Simulation summary

Within HSE06, trigonal Mg12S23 [P3] is found to have a formation energy of -1.04 eV per atom.
tetragonal CoIn3Pt12 [P4/mmm] was studied in r2SCAN, where its plasma frequency equals 4.15 eV, its rms Fermi velocity equals 3.56 ×10⁵ m/s, its resistivity times mean free path equals 11.2 ×10⁻¹⁶ Ω m², its lowest plasma frequency equals 3.23 eV, its highest plasma frequency equals 4.53 eV and its resistivity times mean free path along best axis equals 9.56 ×10⁻¹⁶ Ω m².
amorphous Ge17Ag10Se45S28 was studied in r2SCAN+rVV10 (remark: a learned potential made the glass), where its harmonic heat capacity (100 K) equals 0.238 J/(g K), its harmonic heat capacity (150 K) equals 0.289 J/(g K), its harmonic heat capacity (200 K) equals 0.317 J/(g K), its harmonic heat capacity (250 K) equals 0.333 J/(g K), its harmonic heat capacity (300 K) equals 0.343 J/(g K) and its harmonic heat capacity (400 K) equals 0.353 J/(g K).
monoclinic C8H20Cl4MoO2 [P21/c] was studied in r2SCAN+rVV10, where its formation energy equals -0.43 eV per atom.
a-SiC:H (22 at.% Si, 42 at.% C and 36 at.% H, mass density 2.080 g cm⁻³) was studied in r2SCAN (remark: a learned potential made the glass), where its static dielectric constant equals 6.325.
Ni4CuN [C2/c] was studied in r2SCAN, where its mean interband ε2 from 800 to 2500 nm equals 45.
monoclinic Cu2Mn3O8 [C2/m] was studied in r2SCAN+U shifted to the HSE06 gap, where its refractive index at long wavelengths equals 2.45, its electronic permittivity equals 6.00, its refractive index at 589 nm equals 2.58, its birefringence at long wavelengths equals 0.167, its birefringence at 589 nm equals 0.213 and its Abbe number equals 13.
Within HSE06, a complex of fluorine on the oxygen site and an oxygen vacancy in α-quartz O2Si (remark: F_O–v_O(+3) may not be converged) is found to have a metastable transition level above valence band (+3/+2) of 2.77 eV and a metastable transition level below conduction band (+3/+2) of 5.01 eV.